DFT results

Within r2SCAN+rVV10 with HSE06 band edges, interstitial S in BaPdS2 (Cmcm) (in the growth that favours it most) is found to have a formation energy E_f of the defect with charge +2 for a Fermi level at the top of the valence band of 0.77 eV, a formation energy E_f of the defect with charge +1 for a Fermi level at the top of the valence band of 1.11 eV, a formation energy E_f of the defect with charge 0 for a Fermi level at the top of the valence band of 0.84 eV, a formation energy E_f of the defect with charge -1 for a Fermi level at the top of the valence band of 2.27 eV and a formation energy E_f of the defect with charge -2 for a Fermi level at the top of the valence band of 3.59 eV.
Substitutional Ge on the Sb site in Ti2Ni2GaSb (I-42d, no. 122) (under the most favorable growth conditions for the defect) was studied in r2SCAN with HSE06 band edges, where its formation energy E_f of the defect with charge 0 for a Fermi level at the top of the valence band equals 0.75 eV and its formation energy E_f of the defect with charge -1 for a Fermi level at the top of the valence band equals 0.78 eV.
The Sn vacancy in orthorhombic strontium stannate (Pnma, no. 62) (under the most favorable growth conditions for the defect) was studied in r2SCAN with HSE06 band edges, where its formation energy E_f of the defect with charge +2 for a Fermi level at the top of the valence band equals 4.16 eV, its formation energy E_f of the defect with charge 0 for a Fermi level at the top of the valence band equals 6.72 eV, its formation energy E_f of the defect with charge -3 for a Fermi level at the top of the valence band equals 12.02 eV and its formation energy E_f of the defect with charge -4 for a Fermi level at the top of the valence band equals 14.15 eV.
Substitutional F on the O site in Ba2Nb2O7 (Cmc2_1, no. 36) (4a site (0, 0.3, 0.21), most favorable growth conditions for the defect) was studied in r2SCAN with HSE06 band edges, where its formation energy E_f of the defect with charge +1 for a Fermi level at the top of the valence band equals -2.91 eV and its formation energy E_f of the defect with charge -1 for a Fermi level at the top of the valence band equals 4.82 eV.
Within r2SCAN with HSE06 band edges, Mg on Sc's site in ScGa7N8 (Cm) (in the growth that favours it most) (remark: further charges may be stable) is found to have a formation energy E_f of the defect with charge -1 for a Fermi level at the top of the valence band of 1.54 eV.
The P vacancy in tin selenohypodiphosphate (P2_1/c, no. 14) (under the most favorable growth conditions for the defect) was studied in r2SCAN+rVV10 with HSE06 band edges (remark: further charges may be stable), where its formation energy E_f of the defect with charge +3 for a Fermi level at the top of the valence band equals 1.20 eV, its formation energy E_f of the defect with charge +2 for a Fermi level at the top of the valence band equals 1.08 eV, its formation energy E_f of the defect with charge +1 for a Fermi level at the top of the valence band equals 0.80 eV and its formation energy E_f of the defect with charge -1 for a Fermi level at the top of the valence band equals 2.40 eV.
Substitutional F on the O site in Hf3GeO8 (I-42m, no. 121) (most favourable growth environment for this defect, position 8i, (x, y, z) = (0.2, 0.2, 0.16)) was studied in r2SCAN with HSE06 band edges (remark: further charges may be stable), where its formation energy E_f of the defect with charge +1 for a Fermi level at the top of the valence band equals -2.89 eV.
Within r2SCAN+rVV10 with HSE06 band edges, F on Te's site in rock-salt SrTe (Fm-3m) (in the growth that favours it most) (remark: further charges may be stable) is found to have a formation energy E_f of the defect with charge +1 for a Fermi level at the top of the valence band of -0.80 eV and a formation energy E_f of the defect with charge -1 for a Fermi level at the top of the valence band of 4.13 eV.
The O self-interstitial in strontium yttrium oxide (Fd-3m, no. 227) (under the most favorable growth conditions for the defect) was studied in r2SCAN with HSE06 band edges, where its formation energy E_f of the defect with charge 0 for a Fermi level at the top of the valence band equals 1.59 eV, its formation energy E_f of the defect with charge -1 for a Fermi level at the top of the valence band equals 3.96 eV and its formation energy E_f of the defect with charge -2 for a Fermi level at the top of the valence band equals 6.90 eV.
Substitutional Ni on the Zn site in zinc metavanadate (Pbcn, no. 60) (under the most favorable growth conditions for the defect) was studied in r2SCAN with HSE06 band edges, where its formation energy E_f of the defect with charge +2 for a Fermi level at the top of the valence band equals -1.93 eV, its formation energy E_f of the defect with charge +1 for a Fermi level at the top of the valence band equals -1.05 eV and its formation energy E_f of the defect with charge 0 for a Fermi level at the top of the valence band equals -0.02 eV.
In on Al's site in InAl4Sb5 (Imm2) (site 4d at 0 0.2 0.0, in the growth that favours it most) was studied in r2SCAN+rVV10 with HSE06 band edges, where its formation energy E_f of the defect with charge 0 for a Fermi level at the top of the valence band equals 0.00 eV.
Within r2SCAN with HSE06 band edges, Mg vacancy in MgS (F-43m) (in the growth that favours it most) is found to have a formation energy E_f of the defect with charge +3 for a Fermi level at the top of the valence band of 0.74 eV, a formation energy E_f of the defect with charge +2 for a Fermi level at the top of the valence band of 0.92 eV, a formation energy E_f of the defect with charge -1 for a Fermi level at the top of the valence band of 4.35 eV and a formation energy E_f of the defect with charge -2 for a Fermi level at the top of the valence band of 7.01 eV.
Substitutional Co on the Ta site in monoclinic lanthanum tantalate (under the most favorable growth conditions for the defect) was studied in r2SCAN with HSE06 band edges, where its formation energy E_f of the defect with charge +3 for a Fermi level at the top of the valence band equals -0.77 eV, its formation energy E_f of the defect with charge +2 for a Fermi level at the top of the valence band equals 0.74 eV, its formation energy E_f of the defect with charge +1 for a Fermi level at the top of the valence band equals 1.75 eV, its formation energy E_f of the defect with charge 0 for a Fermi level at the top of the valence band equals 2.86 eV, its formation energy E_f of the defect with charge -1 for a Fermi level at the top of the valence band equals 4.18 eV and its formation energy E_f of the defect with charge -2 for a Fermi level at the top of the valence band equals 6.21 eV.
Substitutional N on the O site in B-tantalum pentoxide (8f site at (0.11, 0.45, 0.97), most favorable growth conditions for the defect) was studied in r2SCAN with HSE06 band edges, where its formation energy E_f of the defect with charge +3 for a Fermi level at the top of the valence band equals -3.11 eV, its formation energy E_f of the defect with charge +2 for a Fermi level at the top of the valence band equals -1.45 eV, its formation energy E_f of the defect with charge 0 for a Fermi level at the top of the valence band equals 2.70 eV and its formation energy E_f of the defect with charge -1 for a Fermi level at the top of the valence band equals 4.65 eV.
Ce on Ca's site in CaAlO(BO3) (Ccc2) (in the growth that favours it most) was studied in r2SCAN with HSE06 band edges (remark: further charges may be stable), where its formation energy E_f of the defect with charge +2 for a Fermi level at the top of the valence band equals -5.98 eV, its formation energy E_f of the defect with charge +1 for a Fermi level at the top of the valence band equals -3.94 eV and its formation energy E_f of the defect with charge 0 for a Fermi level at the top of the valence band equals 1.97 eV.
The Al vacancy in Ba2CaAl2As4 (C2/m, no. 12) (under the most favorable growth conditions for the defect) was studied in r2SCAN+rVV10 with HSE06 band edges (remark: further charges may be stable), where its formation energy E_f of the defect with charge +3 for a Fermi level at the top of the valence band equals 1.73 eV, its formation energy E_f of the defect with charge 0 for a Fermi level at the top of the valence band equals 1.35 eV, its formation energy E_f of the defect with charge -1 for a Fermi level at the top of the valence band equals 1.39 eV, its formation energy E_f of the defect with charge -2 for a Fermi level at the top of the valence band equals 2.21 eV and its formation energy E_f of the defect with charge -3 for a Fermi level at the top of the valence band equals 3.14 eV.